Calculated properties

* orthorhombic CoIr₂Mo (Amm2, no. 38): PBEsol volume of the unit cell (Z = 4) 213.4 Å³, volume per atom 13.34 Å³